Calculated properties

Crystal  Symmetry  Functional  Result
Ga2InAlO6  R3  MACE-MPA-0 (machine-learned potential)  volume of the unit cell (hexagonal axes, 30 atoms) 312.1 Å³
AlAgSi  P4/nmm  PET-OMAD-S (machine-learned potential)  unit cell volume (6 atoms) 100.7 Å³
Mo2C  Fd-3m  SevenNet-0 (machine-learned potential)  conventional cell volume (48 atoms) 611.6 Å³
Sn6NiHo2  Cmmm  r²SCAN  conventional cell volume (18 atoms) 429.3 Å³; volume per atom 23.85 Å³
Co4Zn4Pt  Cm  PET-OMat-S (machine-learned potential)  conventional cell volume (18 atoms) 229.1 Å³
AcPt2Ge  Cmcm  LDA  volume of the unit cell 332.8 Å³; number of formula units Z 4
MgPbO2  P4mm  rev-vdW-DF2  cell volume V 196.9 Å³; number of formula units Z 3
RbHgBiBr6  P312  PBEsol  volume of the unit cell (9 atoms) 344.8 Å³
Zn5Ca2Ge  P21/m  r2SCAN+rVV10  unit-cell volume (Z = 2) 294.1 Å³
Ni3La2Si5  Ibam  r²SCAN  unit cell volume (40 atoms) 650.8 Å³
LuSbO4  P4/nbm  r²SCAN  cell volume 143.6 Å³; number of atoms in the cell 12
AgTa3  Pm-3m  r²SCAN  cell volume 70.80 Å³; number of atoms in the cell 4